DFT (r2SCAN) predicts that Ta₃TiC₄ in No. 221 has a heat capacity at 50 K and constant volume of 25.6 J/(mol K), a heat capacity at 100 K and constant volume of 64.0 J/(mol K), a heat capacity at 200 K and constant volume of 112.8 J/(mol K), a heat capacity at 298 K and constant volume of 144.8 J/(mol K), a heat capacity at 600 K and constant volume of 182.4 J/(mol K) and a heat capacity at 1000 K and constant volume of 192.8 J/(mol K).
DFT (r2SCAN) gives RuGdSr₂O₆ in No. 14 a heat capacity at 50 K and constant volume of 42 J/(mol K), a heat capacity at 100 K and constant volume of 101 J/(mol K), a heat capacity at 200 K and constant volume of 172 J/(mol K), a heat capacity at 298 K and constant volume of 205 J/(mol K), a heat capacity at 600 K and constant volume of 236 J/(mol K) and a heat capacity at 1000 K and constant volume of 244 J/(mol K).
DFT (r2SCAN) gives ScMnGe in P-62m a heat capacity at 50 K and constant volume of 15.3 J/(mol K), a heat capacity at 100 K and constant volume of 43.8 J/(mol K), a heat capacity at 200 K and constant volume of 64.5 J/(mol K), a heat capacity at 298 K and constant volume of 69.9 J/(mol K), a heat capacity at 600 K and constant volume of 73.5 J/(mol K) and a heat capacity at 1000 K and constant volume of 74.4 J/(mol K).
DFT (r2SCAN) gives Zn₅Se₄S in No. 156 a heat capacity at 50 K and constant volume of 77 J/(mol K), a heat capacity at 100 K and constant volume of 159 J/(mol K), a heat capacity at 200 K and constant volume of 219 J/(mol K), a heat capacity at 298 K and constant volume of 235 J/(mol K), a heat capacity at 600 K and constant volume of 246 J/(mol K) and a heat capacity at 1000 K and constant volume of 248 J/(mol K).
r2SCAN+rVV10 predicts that SnGa₂Te in No. 122 has a heat capacity at 50 K and constant volume of 41.2 J/(mol K), a heat capacity at 100 K and constant volume of 72.0 J/(mol K), a heat capacity at 200 K and constant volume of 90.8 J/(mol K), a heat capacity at 298 K and constant volume of 95.6 J/(mol K), a heat capacity at 600 K and constant volume of 98.8 J/(mol K) and a heat capacity at 1000 K and constant volume of 99.2 J/(mol K).
DFT (r2SCAN) predicts that V₂CaO₆ in No. 12 has a heat capacity at 50 K and constant volume of 27.9 J/(mol K), a heat capacity at 100 K and constant volume of 71.1 J/(mol K), a heat capacity at 200 K and constant volume of 131.4 J/(mol K), a heat capacity at 298 K and constant volume of 162.9 J/(mol K), a heat capacity at 600 K and constant volume of 202.5 J/(mol K) and a heat capacity at 1000 K and constant volume of 216.0 J/(mol K). In the lab, V2CaO6 (C2/m) shows a heat capacity of 166.8 J/(mol K) (single crystal, 298 K).
DFT (r2SCAN) gives AuBiO₃ in No. 57 a heat capacity at 50 K and constant volume of 30.0 J/(mol K), a heat capacity at 100 K and constant volume of 55.0 J/(mol K), a heat capacity at 200 K and constant volume of 86.0 J/(mol K), a heat capacity at 298 K and constant volume of 102.0 J/(mol K), a heat capacity at 600 K and constant volume of 118.0 J/(mol K) and a heat capacity at 1000 K and constant volume of 122.0 J/(mol K).
r2SCAN+rVV10 gives AgSbP2S6 in P-1 a heat capacity at 50 K and constant volume of 68 J/(mol K), a heat capacity at 100 K and constant volume of 129 J/(mol K), a heat capacity at 200 K and constant volume of 190 J/(mol K), a heat capacity at 298 K and constant volume of 216 J/(mol K), a heat capacity at 600 K and constant volume of 240 J/(mol K) and a heat capacity at 1000 K and constant volume of 246 J/(mol K).
DFT (r2SCAN) predicts that GaLiAs₂O₇ in No. 5 has a heat capacity at 50 K and constant volume of 29 J/(mol K), a heat capacity at 100 K and constant volume of 80 J/(mol K), a heat capacity at 200 K and constant volume of 155 J/(mol K), a heat capacity at 298 K and constant volume of 196 J/(mol K), a heat capacity at 600 K and constant volume of 246 J/(mol K) and a heat capacity at 1000 K and constant volume of 263 J/(mol K).
DFT (r2SCAN) gives YAuGeS3 in Pnma a heat capacity at 50 K and constant volume of 52.2 J/(mol K), a heat capacity at 100 K and constant volume of 93.6 J/(mol K), a heat capacity at 200 K and constant volume of 128.4 J/(mol K), a heat capacity at 298 K and constant volume of 139.2 J/(mol K), a heat capacity at 600 K and constant volume of 147.0 J/(mol K) and a heat capacity at 1000 K and constant volume of 148.8 J/(mol K).
r2SCAN+U predicts that MnCrSnO6 in P42nm has a heat capacity at 50 K and constant volume of 11.7 J/(mol K), a heat capacity at 100 K and constant volume of 48.6 J/(mol K), a heat capacity at 200 K and constant volume of 119.7 J/(mol K), a heat capacity at 298 K and constant volume of 161.1 J/(mol K), a heat capacity at 600 K and constant volume of 204.3 J/(mol K) and a heat capacity at 1000 K and constant volume of 216.9 J/(mol K).
DFT (r2SCAN) gives Ta₇GdO₁₉ in No. 188 a heat capacity at 50 K and constant volume of 84 J/(mol K), a heat capacity at 100 K and constant volume of 213 J/(mol K), a heat capacity at 200 K and constant volume of 400 J/(mol K), a heat capacity at 298 K and constant volume of 502 J/(mol K), a heat capacity at 600 K and constant volume of 618 J/(mol K) and a heat capacity at 1000 K and constant volume of 651 J/(mol K).
r2SCAN+U predicts that CoNiSrF₆ in No. 163 has a heat capacity at 50 K and constant volume of 40.5 J/(mol K), a heat capacity at 100 K and constant volume of 98.1 J/(mol K), a heat capacity at 200 K and constant volume of 167.4 J/(mol K), a heat capacity at 298 K and constant volume of 194.4 J/(mol K), a heat capacity at 600 K and constant volume of 216.0 J/(mol K) and a heat capacity at 1000 K and constant volume of 221.4 J/(mol K).
r2SCAN+rVV10 gives RbPrTe4 in P4/nbm a heat capacity at 50 K and constant volume of 88.2 J/(mol K), a heat capacity at 100 K and constant volume of 127.2 J/(mol K), a heat capacity at 200 K and constant volume of 143.4 J/(mol K), a heat capacity at 298 K and constant volume of 147.0 J/(mol K), a heat capacity at 600 K and constant volume of 148.8 J/(mol K) and a heat capacity at 1000 K and constant volume of 149.4 J/(mol K).
DFT (r2SCAN) predicts that PbPdDy in No. 189 has a heat capacity at 50 K and constant volume of 42.6 J/(mol K), a heat capacity at 100 K and constant volume of 63.6 J/(mol K), a heat capacity at 200 K and constant volume of 71.7 J/(mol K), a heat capacity at 298 K and constant volume of 73.5 J/(mol K), a heat capacity at 600 K and constant volume of 74.4 J/(mol K) and a heat capacity at 1000 K and constant volume of 74.7 J/(mol K).
r2SCAN+rVV10 gives BaLiP in No. 194 a heat capacity at 50 K and constant volume of 21.9 J/(mol K), a heat capacity at 100 K and constant volume of 42.0 J/(mol K), a heat capacity at 200 K and constant volume of 61.5 J/(mol K), a heat capacity at 298 K and constant volume of 68.1 J/(mol K), a heat capacity at 600 K and constant volume of 72.9 J/(mol K) and a heat capacity at 1000 K and constant volume of 74.1 J/(mol K).
DFT (r2SCAN) gives IrSbTe in No. 198 a heat capacity at 50 K and constant volume of 21.3 J/(mol K), a heat capacity at 100 K and constant volume of 50.4 J/(mol K), a heat capacity at 200 K and constant volume of 67.2 J/(mol K), a heat capacity at 298 K and constant volume of 71.4 J/(mol K), a heat capacity at 600 K and constant volume of 73.8 J/(mol K) and a heat capacity at 1000 K and constant volume of 74.4 J/(mol K).
r2SCAN+U predicts that Y2NiMnO6 in P21/c has a heat capacity at 50 K and constant volume of 20 J/(mol K), a heat capacity at 100 K and constant volume of 69 J/(mol K), a heat capacity at 200 K and constant volume of 149 J/(mol K), a heat capacity at 298 K and constant volume of 192 J/(mol K), a heat capacity at 600 K and constant volume of 232 J/(mol K) and a heat capacity at 1000 K and constant volume of 243 J/(mol K).
r2SCAN+rVV10 gives RaPH in No. 160 a heat capacity at 50 K and constant volume of 25.8 J/(mol K), a heat capacity at 100 K and constant volume of 40.8 J/(mol K), a heat capacity at 200 K and constant volume of 53.4 J/(mol K), a heat capacity at 298 K and constant volume of 59.1 J/(mol K), a heat capacity at 600 K and constant volume of 65.4 J/(mol K) and a heat capacity at 1000 K and constant volume of 69.6 J/(mol K).
DFT (r2SCAN) gives LiSi₂N₃ in No. 36 a heat capacity at 50 K and constant volume of 2.4 J/(mol K), a heat capacity at 100 K and constant volume of 16.8 J/(mol K), a heat capacity at 200 K and constant volume of 56.4 J/(mol K), a heat capacity at 298 K and constant volume of 85.2 J/(mol K), a heat capacity at 600 K and constant volume of 126.0 J/(mol K) and a heat capacity at 1000 K and constant volume of 139.8 J/(mol K).
DFT (r2SCAN) predicts that TaTi₃C₄ in No. 65 has a heat capacity at 50 K and constant volume of 10.4 J/(mol K), a heat capacity at 100 K and constant volume of 41.6 J/(mol K), a heat capacity at 200 K and constant volume of 100.8 J/(mol K), a heat capacity at 298 K and constant volume of 139.2 J/(mol K), a heat capacity at 600 K and constant volume of 180.0 J/(mol K) and a heat capacity at 1000 K and constant volume of 192.0 J/(mol K).
DFT (r2SCAN) gives CrNb₄Si₃ in No. 140 a heat capacity at 50 K and constant volume of 23.2 J/(mol K), a heat capacity at 100 K and constant volume of 86.4 J/(mol K), a heat capacity at 200 K and constant volume of 152.8 J/(mol K), a heat capacity at 298 K and constant volume of 175.2 J/(mol K), a heat capacity at 600 K and constant volume of 192.8 J/(mol K) and a heat capacity at 1000 K and constant volume of 196.8 J/(mol K).
r2SCAN+rVV10 gives GaMnSr₂Te₅ in No. 36 a heat capacity at 50 K and constant volume of 117.0 J/(mol K), a heat capacity at 100 K and constant volume of 180.9 J/(mol K), a heat capacity at 200 K and constant volume of 211.5 J/(mol K), a heat capacity at 298 K and constant volume of 218.7 J/(mol K), a heat capacity at 600 K and constant volume of 223.2 J/(mol K) and a heat capacity at 1000 K and constant volume of 224.1 J/(mol K).
r2SCAN+U predicts that ZnCr2O6 in C2/m has a heat capacity at 50 K and constant volume of 27.9 J/(mol K), a heat capacity at 100 K and constant volume of 71.1 J/(mol K), a heat capacity at 200 K and constant volume of 129.6 J/(mol K), a heat capacity at 298 K and constant volume of 162.9 J/(mol K), a heat capacity at 600 K and constant volume of 202.5 J/(mol K) and a heat capacity at 1000 K and constant volume of 216.0 J/(mol K).